crystal; symmetry; system; functional; remark; result
Au2Se3; C2/c; -; HSE; -; calculated band gap 0.46 eV
Pt3Ni5; R-3m, no. 166; (10-11) slab; r²SCAN; on the Ni3Pt side of (10−11), O next to Ni, H to Pt; "r2SCAN activation energy for H2O dissociation from the gas phase 0.24 eV; kinetic barrier to dissociation of surface-bound H2O with the r2SCAN meta-GGA 0.70 eV; transition-state (TS) energy for H2O splitting at the r2SCAN level 0.24 eV"
rhenium triboride; P-6m2, no. 187; gap: HSE06, wavelength: 193, period: 100, width: 30, height: 225; Meep, on r²SCAN; -; "extinction ratio of the wire-grid polariser at a wavelength of 193 nm 44.7 dB; TM transmittance of the wire-grid polarizer at 193 nm 15 %"
Y2CoNi3Si4; P-4m2; +1.5% biaxial strain in the (100) plane, other dimensions held; r²SCAN; -; "N(E) within ~0.2 eV of E_F 0.400 states/eV per atom; spin polarisation near the Fermi level 12.18 %; maximum local spin moment 0.891 μ_B"